Calculated properties

## MgAuZn in Cmcm, #63
r2SCAN+rVV10 results
elongation of the equilibrium shape: 1
flatness of the equilibrium shape: 1.234
share of the equilibrium shape on its main form of face: 37 %
mean surface energy of the equilibrium shape: 1.15 J/m²
formation energy of a 5 nm particle: -0.241 eV per atom
sphericity of the equilibrium shape: 0.94